Calculated properties

Task: estimate the r2SCAN+rVV10 result for LiLuS2 in R-3m.
Answer: magnetic moment 0.00 μB/formula unit